NaPd6Pb (Fm-3m)
functional: DFT (PBE)
unit cell volume: 537.6 Å³
number of atoms in the cell: 32

zinc chromite (I41/amd)
functional: r2SCAN meta-GGA
unit cell volume (Z = 4): 287.6 Å³

Cd3Hg3SSe5 (P3m1)
functional: Stillinger-Weber (force field)
unit cell volume: 328.9 Å³
number of atoms in the cell: 12

InGdPtGe2 (I-4m2)
functional: DFT (PBEsol)
unit-cell volume (10 atoms): 197.6 Å³

HgBe2S2Se (Imm2)
functional: SevenNet-0+D3(BJ) (machine-learned potential)
volume of the conventional unit cell: 214.2 Å³
number of atoms in the cell: 12

V3BC2 (P-3m1)
functional: r2SCAN meta-GGA
cell volume (12 atoms): 109.3 Å³

Pt3Co (Pm-3m)
functional: r2SCAN meta-GGA
volume of the unit cell (Z = 1): 57.97 Å³
volume per atom: 14.49 Å³

Sn4SeBr6 (Cm)
functional: r²SCAN+rVV10
conventional cell volume (Z = 2): 665.9 Å³
volume per atom: 30.27 Å³